## monoclinic C₆H₁₀O₆ in C2
r²SCAN+rVV10 results
electrons per atom (filled shells, C 2p): 2.4
band centre from the valence band top (filled shells, C 2p): -5.34 eV
electrons per atom (filled shells, H 1s): 0.7
band centre from the valence band top (filled shells, H 1s): -5.61 eV
electrons per atom (filled shells, O 2p): 4.6
band centre from the valence band top (filled shells, O 2p): -3.85 eV

## orthorhombic ordered NbW₁.₅Mo₁.₅ in Immm
r2SCAN results
electrons per atom (filled shells, Nb 4d): 4.2
band centre from the Fermi level (filled shells, Nb 4d): -2.41 eV
electrons per atom (filled shells, W 5d): 4.9
band centre from the Fermi level (filled shells, W 5d): -2.65 eV
electrons per atom (filled shells, Mo 4d): 5.2
band centre from the Fermi level (filled shells, Mo 4d): -2.62 eV

## orthorhombic HfTa₄Nb₂ in Ama2
r2SCAN results
electrons per atom (filled shells, Hf 5d): 3.1
band centre from the Fermi level (filled shells, Hf 5d): -1.80 eV
electrons per atom (filled shells, Ta 5d): 4.0
band centre from the Fermi level (filled shells, Ta 5d): -1.78 eV
electrons per atom (filled shells, Nb 4d): 4.3
band centre from the Fermi level (filled shells, Nb 4d): -1.89 eV

## monoclinic C₁₂H₁₄CdCl₄N₂ in P2₁/c
r²SCAN+rVV10 results
electrons per atom (filled shells, N 2p): 3.9
band centre from the valence band top (filled shells, N 2p): -7.71 eV
electrons per atom (filled shells, H 1s): 0.6
band centre from the valence band top (filled shells, H 1s): -6.20 eV
electrons per atom (filled shells, Cd 4d): 10
band centre from the valence band top (filled shells, Cd 4d): -6.59 eV

## tetragonal Sr₂Mn₂OSe₂F₂ in I4/mmm
r2SCAN results
electrons per atom (filled shells, Mn 3d): 5.3
band centre from the valence band top (filled shells, Mn 3d): -3.17 eV
electrons per atom (filled shells, O 2p): 5.2
band centre from the valence band top (filled shells, O 2p): -4.80 eV
electrons per atom (filled shells, Se 4p): 5.2
band centre from the valence band top (filled shells, Se 4p): -3.00 eV

## orthorhombic ScUS₃ in Cmcm
r2SCAN results
electrons per atom (filled shells, Sc 3d): 1.7
electrons per atom (filled shells, U 6d): 2.1
electrons per atom (filled shells, U 5f): 3.1
band centre from the valence band top (filled shells, U 5f): -0.58 eV
electrons per atom (filled shells, S 3p): 4.6
band centre from the valence band top (filled shells, S 3p): -3.84 eV

## tetragonal ordered Hf₀.₅Ti₀.₅In in P4/mmm
r2SCAN results
electrons per atom (filled shells, In 5p): 2.4
band centre from the Fermi level (filled shells, In 5p): -3.25 eV

## monoclinic BiGaRh₂S₆ in P2₁/m
r2SCAN results
electrons per atom (filled shells, Bi 6s): 1.9
band centre from the valence band top (filled shells, Bi 6s): -10.54 eV
electrons per atom (filled shells, Bi 6p): 2.2
electrons per atom (filled shells, Ga 4s): 1.0
band centre from the valence band top (filled shells, Ga 4s): -7.66 eV
electrons per atom (filled shells, Ga 4p): 1.6

## Cr2MoO6 in P42/mnm
r²SCAN+U results
electrons per atom (filled shells, Cr 3d): 4.0
band centre from the valence band top (filled shells, Cr 3d): -2.45 eV
electrons per atom (filled shells, Mo 4d): 3.3
band centre from the valence band top (filled shells, Mo 4d): -5.33 eV
electrons per atom (filled shells, O 2p): 4.9
band centre from the valence band top (filled shells, O 2p): -3.73 eV

## tetragonal Mg₂NbGa₄ in I4/mmm
r2SCAN results
electrons per atom (filled shells, Nb 4d): 4.8
band centre from the Fermi level (filled shells, Nb 4d): -2.49 eV
electrons per atom (filled shells, Ga 4s): 1.2
band centre from the Fermi level (filled shells, Ga 4s): -6.81 eV
electrons per atom (filled shells, Ga 4p): 2.4
band centre from the Fermi level (filled shells, Ga 4p): -3.46 eV

## Sr2Au6ZnGe in C2/m
r2SCAN results
electrons per atom (filled shells, Ge 4p): 3.3
band centre from the Fermi level (filled shells, Ge 4p): -3.47 eV

## orthorhombic Ca₆PtZn₅ in Cmmm
r2SCAN results
electrons per atom (filled shells, Pt 5d): 9.5
band centre from the Fermi level (filled shells, Pt 5d): -2.76 eV
electrons per atom (filled shells, Zn 3d): 10
band centre from the Fermi level (filled shells, Zn 3d): -7.21 eV

## monoclinic Bi₄O₅I₂ in P2₁
r2SCAN results
electrons per atom (filled shells, Bi 6s): 1.8
band centre from the valence band top (filled shells, Bi 6s): -8.56 eV
electrons per atom (filled shells, Bi 6p): 1.5
band centre from the valence band top (filled shells, Bi 6p): -3.56 eV
electrons per atom (filled shells, O 2p): 5.0
band centre from the valence band top (filled shells, O 2p): -2.78 eV

## monoclinic KBaAsS₃ in P2₁/c
r²SCAN+rVV10 results
electrons per atom (filled shells, As 4p): 2.9
electrons per atom (filled shells, S 3p): 4.9
band centre from the valence band top (filled shells, S 3p): -1.93 eV

## tetragonal Sc₂SbN in P4/nmm
r2SCAN results
electrons per atom (filled shells, N 2p): 4.2
band centre from the Fermi level (filled shells, N 2p): -3.90 eV

## CsNa3Pb4Cl12 in Im-3
r²SCAN+rVV10 results
electrons per atom (filled shells, Cs 5p): 6.0
band centre from the valence band top (filled shells, Cs 5p): -7.43 eV
electrons per atom (filled shells, Pb 6s): 2.0
band centre from the valence band top (filled shells, Pb 6s): -6.49 eV
electrons per atom (filled shells, Pb 6p): 1.3
electrons per atom (filled shells, Cl 3p): 5.6

## cubic LuAg₆O₈Cl in Fm3̄m
r2SCAN results
electrons per atom (filled shells, Cl 3p): 5.7
band centre from the Fermi level (filled shells, Cl 3p): -1.81 eV
electrons per atom (filled shells, O 2p): 4.9
band centre from the Fermi level (filled shells, O 2p): -4.06 eV

## monoclinic Cs₂Na₂BaF₇ in C2/m
r2SCAN results
electrons per atom (filled shells, Cs 5p): 5.9
band centre from the Fermi level (filled shells, Cs 5p): -5.12 eV
electrons per atom (filled shells, Ba 5p): 5.9
band centre from the Fermi level (filled shells, Ba 5p): -9.08 eV
electrons per atom (filled shells, F 2p): 5.7
band centre from the Fermi level (filled shells, F 2p): -1.27 eV

## orthorhombic ScGa₅ in Cmmm
r2SCAN results
electrons per atom (filled shells, Sc 3d): 2.1
band centre from the Fermi level (filled shells, Sc 3d): -2.21 eV
electrons per atom (filled shells, Ga 4s): 1.1
band centre from the Fermi level (filled shells, Ga 4s): -5.96 eV
electrons per atom (filled shells, Ga 4p): 2.0
band centre from the Fermi level (filled shells, Ga 4p): -4.12 eV

## orthorhombic LaSnSb in Cmcm
r²SCAN+rVV10 results
electrons per atom (filled shells, La 5d): 2.3
electrons per atom (filled shells, La 4f): 0.2
band centre from the Fermi level (filled shells, La 4f): -1.52 eV
electrons per atom (filled shells, Sn 5s): 1.5
band centre from the Fermi level (filled shells, Sn 5s): -6.90 eV
electrons per atom (filled shells, Sn 5p): 2.5

## tetragonal ZnRuTeO₆ in P4₂nm
r2SCAN results
electrons per atom (filled shells, Te 5p): 1.3
band centre from the valence band top (filled shells, Te 5p): -6.83 eV
electrons per atom (filled shells, O 2p): 5.0
band centre from the valence band top (filled shells, O 2p): -4.08 eV

## tetragonal TiMnGa₂ in P4/mmm
r2SCAN results
electrons per atom (filled shells, Ga 4p): 2.5
band centre from the Fermi level (filled shells, Ga 4p): -3.61 eV

## monoclinic SrSiN₂ in P2₁/c
r2SCAN results
electrons per atom (filled shells, Si 3p): 1.1
band centre from the valence band top (filled shells, Si 3p): -4.41 eV
electrons per atom (filled shells, N 2p): 4.6
band centre from the valence band top (filled shells, N 2p): -2.66 eV

## BiNbNiSe3 in P21/m
r2SCAN results
electrons per atom (filled shells, Bi 6s): 1.9
band centre from the Fermi level (filled shells, Bi 6s): -11.08 eV
electrons per atom (filled shells, Bi 6p): 2.8
band centre from the Fermi level (filled shells, Bi 6p): -2.86 eV
electrons per atom (filled shells, Ni 3d): 8.8
band centre from the Fermi level (filled shells, Ni 3d): -2.02 eV

## orthorhombic ordered LiIn₀.₅Al₀.₅F₃ in Imm2
r2SCAN results
electrons per atom (filled shells, F 2p): 5.7
band centre from the valence band top (filled shells, F 2p): -3.97 eV

## MnRh3Ga4 in P4/mmm
r2SCAN results
electrons per atom (filled shells, Mn 3d): 5.8
band centre from the Fermi level (filled shells, Mn 3d): -2.49 eV
electrons per atom (filled shells, Rh 4d): 8.4
band centre from the Fermi level (filled shells, Rh 4d): -3.06 eV
electrons per atom (filled shells, Ga 4s): 1.0
band centre from the Fermi level (filled shells, Ga 4s): -7.89 eV

## tetragonal Ag₄Zn₅Ga in P4/mmm
r2SCAN results
electrons per atom (filled shells, Ag 4d): 9.9
band centre from the Fermi level (filled shells, Ag 4d): -5.45 eV
electrons per atom (filled shells, Zn 3d): 10
band centre from the Fermi level (filled shells, Zn 3d): -7.91 eV
electrons per atom (filled shells, Ga 4s): 1.4
band centre from the Fermi level (filled shells, Ga 4s): -6.27 eV

## triclinic C₁₂H₁₈O₂ in P1̄
r²SCAN+rVV10 results
electrons per atom (filled shells, C 2p): 2.9
band centre from the valence band top (filled shells, C 2p): -4.62 eV
electrons per atom (filled shells, H 1s): 0.7
band centre from the valence band top (filled shells, H 1s): -4.82 eV
electrons per atom (filled shells, O 2p): 4.6
band centre from the valence band top (filled shells, O 2p): -3.41 eV

## trigonal MnPd₃Cu₂ in P3̄m1
r2SCAN results
electrons per atom (filled shells, Mn 3d): 5.4
band centre from the Fermi level (filled shells, Mn 3d): -3.11 eV
electrons per atom (filled shells, Pd 4d): 9.5
band centre from the Fermi level (filled shells, Pd 4d): -2.96 eV
electrons per atom (filled shells, Cu 3d): 9.8
band centre from the Fermi level (filled shells, Cu 3d): -2.20 eV

## orthorhombic C₇H₇I₂N in Pbcn
r²SCAN+rVV10 results
electrons per atom (filled shells, C 2p): 2.8
band centre from the valence band top (filled shells, C 2p): -5.01 eV
electrons per atom (filled shells, H 1s): 0.7
band centre from the valence band top (filled shells, H 1s): -5.17 eV
electrons per atom (filled shells, N 2p): 3.5
band centre from the valence band top (filled shells, N 2p): -4.14 eV

## monoclinic K₃La₂ScTe₆ in C2/m
r²SCAN+rVV10 results
electrons per atom (filled shells, K 3p): 6.0
band centre from the valence band top (filled shells, K 3p): -13.62 eV
electrons per atom (filled shells, La 5d): 1.8
electrons per atom (filled shells, La 4f): 0.2
band centre from the valence band top (filled shells, La 4f): -0.85 eV
electrons per atom (filled shells, Sc 3d): 1.6

## tetragonal SrMg₂Si in P4/nmm
r2SCAN results
electrons per atom (filled shells, Si 3p): 4.4
band centre from the Fermi level (filled shells, Si 3p): -2.28 eV